| compound | functional | remark | result |
|---|---|---|---|
| tantalum nitride (10$\bar{1}$0) [P$\bar{6}$m2] on top of hexagonal ruthenium(10$\bar{1}$0) | r2SCAN+rVV10 | - | work per unit area to separate the interface into two free surfaces 3.29 J m⁻²; shortest distance across the interface 2.08 Å; Φ(TaN) − Φ(Ru) 0.600 eV |
| rhenium(0001) on a tantalum hemicarbide (01$\bar{1}$2) substrate | r2SCAN+rVV10 | - | reversible work per unit area to separate the interface into two free surfaces 4.29 J m⁻²; W$_{ad}$ (capped at 2γ_metal) 4.29 J m⁻²; Young–Dupré contact angle 70.3 °; equilibrium interfacial distance d$_{0}$ 2.00 Å |
| tetragonal Ti$_{5}$Si$_{4}$(100) on top of β-BaO$_{2}$H$_{2}$(011) | r2SCAN+rVV10 | this method failed a lab check: work of separation | work per unit area to separate the interface into two free surfaces 1.83 J m⁻² |
| P6/mmm YSi2(11-20) on Fm-3m K2O(111) | r2SCAN+rVV10 | this method failed a lab check: work of separation | work per unit area to separate the interface into two free surfaces 0.36 J m⁻² |
| P21/c As2S3(010) on I-42d AgInS2(110) | r2SCAN+rVV10 | - | work per unit area to separate the interface into two free surfaces 0.34 J m⁻²; shortest distance across the interface 2.81 Å; potential step due to the interface dipole -0.69 eV |
| cubic lead sulfide (100) on top of rhombohedral thallium bismuth sulfide (10$\bar{1}$4) | r2SCAN+rVV10 | - | work per unit area to separate the interface into two free surfaces 0.717 J m⁻²; shortest distance across the interface 2.89 Å; potential step due to the interface dipole -0.00483 eV |
| R-3m HgIn(11-20) on Cmce KO(010) | r2SCAN+rVV10 | this method failed a lab check: work of separation | work per unit area to separate the interface into two free surfaces 0.609 J m⁻² |
| δ-Ni$_{2}$Si(001) on top of cubic ruthenium monosilicide (100) | r2SCAN+rVV10 | this method failed a lab check: work of separation | work per unit area to separate the interface into two free surfaces 3.68 J m⁻² |
| lead(111) on a calcium oxide (110) substrate | r2SCAN+rVV10 | this method failed a lab check: a work of adhesion's change between two substrates | reversible work per unit area to separate the interface into two free surfaces 0.90 J m⁻²; W$_{ad}$ (capped at 2γ_metal) 0.90 J m⁻²; Young–Dupré contact angle 22 ° |
| cubic zinc gallate (100) on top of monoclinic gallium oxide (100) | r2SCAN+rVV10 | - | work per unit area to separate the interface into two free surfaces 1.14 J m⁻²; shortest distance across the interface 1.87 Å; potential step due to the interface dipole -0.106 eV |
| monoclinic titanium monoxide (20$\bar{1}$) on top of tetragonal magnesium silicon arsenide (001) | r2SCAN+rVV10 | this method failed a lab check: work of separation | work per unit area to separate the interface into two free surfaces 1.84 J m⁻² |
| cubic LaNi$_{2}$(110) on top of trigonal germanium dioxide (10$\bar{1}$1) | r2SCAN+rVV10 | this method failed a lab check: work of separation | work per unit area to separate the interface into two free surfaces 3.18 J m⁻² |